Simulation summary

When tetragonal Na3PO4 [I-42m, no. 121] is calculated with r2SCAN, the lowest optical-branch frequency at the BZ center (negative for an imaginary mode) is 130.1 cm-1, the mean clamped-ion dielectric constant is 2.184, the direction-averaged n(0) is 1.478 and the birefringence (ne − no) is 0.008. When Na3PO4 (P-421c) is measured, the refractive index is 1.493 (at 589 nm, least principal value). We ran r2SCAN+rVV10 on Pca21 HfO2(110) on Pm-3m RuAl(110) (remark: an idealized interface; this method failed its lab check) and found that its relaxed-ion inverse interface capacitance is 0.5 m²/F and its relaxed-ion interfacial contribution to the equivalent oxide thickness is 0.2 angstrom. We ran r2SCAN on BaInAlSi [I41] and found that its crystal density is 4.82 g/cc, its formation energy ΔEcp relative to the most competing phases is 92 meV/atom, its cohesive energy is 3.56 eV per atom and its total density of states (TDOS) at EF is 0.08 per eV per atom. We ran r2SCAN+rVV10 on triclinic C32H28CuN4O8 [P-1, no. 2] and found that its volume per atom is 9 Å^3/atom. When the (10-11) surface plane of NiAs-type LaI (half a layer of La termination above I) is calculated with r2SCAN+rVV10, the outward relaxation of surface La atoms relative to the slab center is -0.23 angstrom. When the BaCu2O2 (001)/AlP (110) interface is calculated with r2SCAN+rVV10, the work of separation W_sep is 1.25 J/m², the shortest interatomic distance across the interface is 1.75 angstrom and the interfacial dipole energy is -1.90 eV. We ran MS1 on cubic intermetallic Li3Tl [Fm-3m, no. 225] (+1% biaxial strain in the (111) plane) and found that its density of states within about 0.2 eV of the Fermi energy is 0.373 states/eV per atom, its mean Fermi velocity ⟨vF⟩ is 8.834 10⁵ m/s, its E(ε) − E(0) is 0.367 meV/atom and its mean biaxial stress (tension positive) is 0.779 GPa. When the (110) surface plane of orthorhombic niobium platinum boride NbPtB [Cmcm, no. 63] (half a layer of Pt termination above B) is calculated with r2SCAN, the workfunction is 5.0 eV. When I41/amd Sn(100) on Pnma YScO3(001) is calculated with r2SCAN+rVV10 (remark: this method failed a lab check: work of separation), the work of separation W_sep is 0.90 J/m². When the (110) surface of CuMg24Cd7O31F [Cm] is calculated with r2SCAN, the surface energy is 1.3 J/m². We ran r2SCAN+rVV10 on monoclinic ZrSe2S [P21/m, no. 11] (remark: without LO-TO splitting) and found that its highest-frequency Γ mode without LO–TO splitting is 418 cm-1. We ran SCAN on hexagonal intermetallic Zr6RuIn2 [P-62m, no. 189] and found that its density of states within about 0.2 eV of the Fermi energy is 1.125 states/eV per atom. When the (101) surface plane of tetragonal zinc aluminum selenide ZnAl2Se4 [I-42m, no. 121] (14.6 Å film) is calculated with PET-MAD-S 1.6 (machine-learned potential), the surface energy is 0.6 J/m². When triclinic silver magnesium molybdenum oxide Ag3Mg4Mo6O24 [P-1, no. 2] is calculated with r2SCAN, the volume per atom is 14 Å^3/atom. We ran r2SCAN with HSE06 band edges on interstitial Ca in CaBi2O4 [C2/c] and found that its zero-phonon transition energy for hole capture by the q = 0 defect is 3.01 eV, its dFC (hole capture, initial charge state 0) is 0.67 eV, its average phonon energy ⟨ħω⟩ for hole trapping at a defect of charge 0 is 35 meV and its vertical emission energy for radiative hole capture by the 0 state is 2.34 eV. We ran SevenNet-0+D3(BJ) (machine-learned potential) on tetragonal CuBSeS [P-4, no. 81] (2 + 2 superlattice) and found that its Hill shear modulus is 31.19 GPa, its VRH Young's modulus is 85.19 GPa, its polycrystalline Poisson's ratio ν (Hill average) is 0.366, its polycrystalline longitudinal sound velocity is 5.376 km s⁻¹, its shear sound speed (polycrystalline) is 2.475 km s⁻¹ and its θD from the mean sound velocity is 335.8 K. We ran MACE-MPA-0 (machine-learned potential) on triclinic zinc vanadium oxide Zn3V2O8 [P-1, no. 2] (at 5 GPa) (remark: without LO-TO splitting) and found that its highest-frequency Γ mode without LO–TO splitting is 872 cm-1. When GaN/In0.0625Al0.6875Ga0.25N on GaN(0001) is calculated with HSE06 with spin–orbit coupling (remark: this method failed a lab check: barrier for holes), the VBM of the first layer relative to the second layer is 0.380 eV. We ran r2SCAN+rVV10 on triclinic C8H6ClI [P1, no. 1] and found that its closest C–H contact distance is 1.08 angstrom, its C–C nearest-neighbor distance is 1.33 angstrom, its closest C–Cl contact distance is 1.74 angstrom and its closest C–I contact distance is 2.09 angstrom. When a Bi3Tl gate electrode on amorphous HfO2 is calculated with r2SCAN with HSE06 band edges (remark: a learned potential made the glass; doubtful), the hole barrier height is 3.671 eV. We ran r2SCAN+U on the (120) surface of β-BiFeO3 [Pnma] and found that its surface energy is 0.8 J/m². When a sheet of TeSe2 [C2] (3 layers) is calculated with r2SCAN+D3(BJ)+SOC, the cleaving energy is 0.4 J/m². When BaSr3Si2 [Pmc21] is calculated with r2SCAN, the calculated VBM–CBM gap is 0.3 eV. We ran r2SCAN+rVV10 on MoGe3P5 [P4/nmm] and found that its magnetic moment per atom is 0.0 μB/atom.